Within r2SCAN+rVV10, the (001) face of BiSbTe3 (P2/m) (2 Te termination above BiSb, from the bulk band edges) is found to have an E_vac − E_CBM of 4.43 eV.
The (110) face of BaPt(PO4)2 (C2/m) (O termination above P, O and 2 O, from the bulk band edges) was studied in HSE06, where its E_vac − E_CBM equals 6.53 eV.
The (0001) surface of SrMnF6 (R-3) (ending in half a plane of Sr over 3 F, from the bulk band edges) was studied in HSE06, where its E_vac − E_CBM equals 4.62 eV.
Within r2SCAN+rVV10, a sheet of WSTe is found to have an E_vac − E_CBM of 3.80 eV.
Within r2SCAN, the (100) face of Sr-åkermanite (Sr2MgSi2O7) (P-42_1m) (O termination above Sr, from the bulk band edges) is found to have an E_vac − E_CBM of 2.09 eV.
Within r2SCAN, the (101) face of BeZnSi2As4 (I-4) (a half layer of As termination above Zn, from the bulk band edges) is found to have an E_vac − E_CBM of 3.36 eV.
The (100) face of Bi2S3 (C2/m) (S termination above S and Bi, from the bulk band edges) was studied in r2SCAN+rVV10, where its E_vac − E_CBM equals 5.05 eV.
The (1-10) surface of ZnV3O8 (P1) (ending in O over O and Zn, from the bulk band edges) was studied in HSE06, where its E_vac − E_CBM equals 5.05 eV.